Simulation summary

orthorhombic CoAg2Ni6Cu6 [Fmm2] by GGA-PBEsol → unit cell volume (Z = 4) 696.6 Å³, volume per atom 11.61 Å³
tetragonal CoAg [P4/mmm] by WC → unit cell volume (2 atoms) 27.77 Å³
orthorhombic Ag3Te2Se [Immm] by r²SCAN → unit cell volume 279.8 Å³, number of atoms in the cell 12
YScS3 [Cmcm] by GGA-PBEsol → unit cell volume 398.6 Å³, number of atoms in the cell 20
orthorhombic PbBi2O4 [Cmc2_1] by GGA-PBE → unit cell volume (28 atoms) 583.2 Å³
tetragonal Ti2V2Ir [I4/mmm] by r²SCAN → unit cell volume 146.1 Å³, number of atoms in the cell 10
LuZr2As3 [Fmmm] by r²SCAN → unit cell volume 3538 Å³, number of formula units Z 28
cubic Ca2ScNbO6 [Fm-3m] by MACE-MPA-0 (machine-learned potential) → unit cell volume (40 atoms) 530.6 Å³
tetragonal Zr3TaN4 [P4/mmm] by r²SCAN → unit cell volume (Z = 1) 93.36 Å³
PbGeCO6 [P2] by GGA-PBE → unit cell volume (Z = 1) 129.0 Å³, volume per atom 14.33 Å³
tetragonal Ti5CuAl4 [P4/mmm] by EAM (force field) → unit cell volume 168.4 Å³, number of formula units Z 1, volume per atom 16.84 Å³
trigonal Na2MgAl10O16F2 [P3m1] by r²SCAN → unit cell volume (Z = 1) 353.4 Å³, volume per atom 11.40 Å³
rock-salt LuS [Fm-3m] by PBEsol+D3(BJ) → unit cell volume (Z = 4) 145.1 Å³, volume per atom 18.14 Å³
triclinic MoS8 [P-1] by r2SCAN+D4 → unit cell volume (Z = 8) 1579 Å³
monoclinic WSSe [Cm] by PET-OMAD-S+D3(BJ) (machine-learned potential) → unit cell volume 213.0 Å³, number of formula units Z 4
Ca3Al2N4 [C2/c] by PET-OMat-S (machine-learned potential) → unit cell volume (36 atoms) 488.0 Å³
NaGeB3 [Cm] by r²SCAN → unit cell volume (Z = 8) 496.0 Å³
Ca7GdF16 [P-6m2] by r²SCAN → unit cell volume 301.9 Å³, number of atoms in the cell 24
tetragonal ScHf2Rh3 [P4/mmm] by PET-OMAD-S (machine-learned potential) (remark: doubtful: it relaxed to a cell whose proportions differ from the given one's by over 8%) → unit cell volume 100.5 Å³, number of atoms in the cell 6
orthorhombic Sr2TiSnO6 [Amm2] by MACE-MPA-0 (machine-learned potential) → unit cell volume 263.4 Å³, number of atoms in the cell 20, volume per atom 13.17 Å³
cubic Sc3SnO [Pm-3m] by rMS-RPBEl → unit cell volume (Z = 1) 89.41 Å³
Na3LiMo2O6 [P-1] by r2SCAN+U → unit cell volume 132.8 Å³, number of atoms in the cell 12
tetragonal Ga2Al4P3Sb3 [P-4m2] by MACE-MPA-0 (machine-learned potential) → unit cell volume (12 atoms) 297.6 Å³
orthorhombic BaIrH5 [Pna2_1] by r²SCAN → unit cell volume 323.7 Å³, number of formula units Z 4
monoclinic ZnCdSb4 [Pc] by LDA → unit cell volume 383.3 Å³, number of formula units Z 2, volume per atom 31.94 Å³
trigonal BaFeRuO6 [P312] by PET-OMat-S (machine-learned potential) → unit cell volume 136.8 Å³, number of atoms in the cell 9
WNbCSn [P-6m2] by PET-MAD-S 1.6 (machine-learned potential) → unit cell volume (8 atoms) 121.9 Å³
orthorhombic CsSc3HfGeN3 [Cmcm] by GGA-PBEsol → unit cell volume 641.9 Å³, number of atoms in the cell 36
triclinic CuHf3V8O24 [P-1] by HSE → unit cell volume 483.5 Å³, number of atoms in the cell 36
InGaBi2 [P42/nmc] by GGA-PBE → unit cell volume (8 atoms) 232.8 Å³
orthorhombic C [Fmmm] by LDA → unit cell volume (8 atoms) 67.25 Å³
cubic TaMnCoAl [F-43m] by GAM → unit cell volume (Z = 4) 207.4 Å³